Calculations on Al$_{2}$Nb$_{3}$TiC$_{2}$ [P3m1, No. 156] with r²SCAN yield a cell volume (8 atoms) of 114.8 Å³.

Calculations on Zn$_{2}$Cu$_{3}$Zr [P6$_{3}$/mmc, No. 194] with r²SCAN yield a cell volume of 170.8 Å³, a number of atoms in the cell of 12 and a volume per atom of 14.23 Å³.

With GGA-PBE, we obtain for Pb$_{4}$S$_{3}$Te [P1, No. 1] a cell volume (8 atoms) of 232.0 Å³.

With r2SCAN+rVV10, we obtain for Ba$_{3}$AsO [Cmcm, No. 63] a cell volume of 608.4 Å³ and a number of formula units Z of 4.

Calculations on tolbachite (CuCl$_{2}$) with revTPSS (remark: it relaxed far from the starting structure) yield a cell volume (6 atoms) of 170.1 Å³.

Calculations on GaZr$_{2}$Sb$_{3}$ [P-4m2, No. 115] with r²SCAN yield a cell volume of 135.7 Å³ and a number of formula units Z of 1.

With GGA-PBE, we obtain for GaInSb$_{2}$ [P3m1, No. 156] a cell volume of 133.0 Å³ and a number of formula units Z of 1.

With r²SCAN, we obtain for Zr2WSiO8 [R3m] a cell volume (hexagonal axes) of 936.5 Å³, a number of formula units Z of 3 and a volume per atom of 26.01 Å³.

Calculations on Ho2NiGe6 [Amm2] with r²SCAN yield a cell volume of 338.8 Å³ and a number of atoms in the cell of 18.

With GGA-PBEsol, we obtain for Si$_{5}$C$_{3}$ [P-43m, No. 215] a cell volume (8 atoms) of 99.87 Å³.

Calculations on CdSr$_{2}$BaTe$_{4}$ [P2/m, No. 10] with MS-PBEl yield a cell volume (Z = 1) of 306.6 Å³.

Calculations on Sn$_{4}$Au$_{2}$Pt [C2/m, No. 12] with r²SCAN yield a cell volume (14 atoms) of 323.4 Å³.

Calculations on Ba2FeNbO6 [I4/mmm] with r²SCAN yield a cell volume of 267.1 Å³, a number of atoms in the cell of 20 and a volume per atom of 13.35 Å³.

Calculations on CuGePS [R3m, No. 160] with r2SCAN+rVV10 yield a cell volume (hexagonal axes, Z = 3) of 222.1 Å³.

With GGA-PBEsol, we obtain for SrSe [R3m] a cell volume (hexagonal axes, Z = 6) of 359.7 Å³.

With r²SCAN, we obtain for ScKS$_{2}$ [P6$_{3}$/mmc, No. 194] a cell volume of 184.4 Å³ and a number of formula units Z of 2.

Calculations on Al$_{5}$Ti$_{3}$ [Fmm2, No. 42] with SCAN yield a cell volume of 519.7 Å³ and a number of atoms in the cell of 32.

With r2SCAN+rVV10, we obtain for PdCs$_{2}$Cl$_{6}$ [Fm-3m, No. 225] a cell volume (Z = 4) of 1036 Å³.

With SevenNet-0 (machine-learned potential), we obtain for La$_{2}$SOTe [I-4m2, No. 119] a cell volume (Z = 2) of 263.1 Å³.

With PBE0, we obtain for BeCdSeTe [R3m, No. 160] a cell volume (hexagonal axes, Z = 3) of 306.6 Å³.

With MACE-MPA-0 (machine-learned potential), we obtain for GeC$_{2}$O$_{6}$ [C222, No. 21] a cell volume (18 atoms) of 193.8 Å³.

Calculations on NaTaAs$_{2}$O$_{8}$ [C2/m, No. 12] with r²SCAN yield a cell volume (Z = 2) of 335.0 Å³ and a volume per atom of 13.96 Å³.

Calculations on Nb$_{2}$WV$_{2}$ [R-3m, No. 166] with HSE yield a cell volume (hexagonal axes) of 232.0 Å³, a number of formula units Z of 3 and a volume per atom of 15.47 Å³.

Calculations on Sn2WO5 [Cmcm] with GGA-PBEsol yield a cell volume of 558.1 Å³ and a number of atoms in the cell of 32.

With GFN1-xTB (tight binding), we obtain for Al$_{3}$P$_{2}$As [Imm2, No. 44] a cell volume of 257.1 Å³ and a number of formula units Z of 2.

With PET-OMat-S (machine-learned potential), we obtain for Ni3In [Pm-3m] a cell volume (4 atoms) of 51.99 Å³.

Calculations on Sr3Pd7Al2 [R-3m] with GGA-PBEsol yield a cell volume (hexagonal axes, Z = 3) of 683.1 Å³.

Calculations on CSi$_{3}$ [R3m, No. 160] with PET-MAD-S 1.6 (machine-learned potential) yield a cell volume (hexagonal axes, Z = 3) of 174.7 Å³.

With r²SCAN, we obtain for Cd$_{4}$BeSe$_{5}$ [R3m, No. 160] a cell volume (hexagonal axes, Z = 3) of 794.7 Å³ and a volume per atom of 26.49 Å³.

Calculations on Ca$_{3}$GeO [Pnma, No. 62] with r2SCAN+rVV10 yield a cell volume of 413.0 Å³, a number of formula units Z of 4 and a volume per atom of 20.65 Å³.

With r²SCAN, we obtain for La2AuSi [Pmmm] a cell volume of 104.4 Å³ and a number of formula units Z of 1.

With GGA-PBEsol, we obtain for Pb5S4Se [R3m] a cell volume (hexagonal axes, 30 atoms) of 839.0 Å³ and a volume per atom of 27.97 Å³.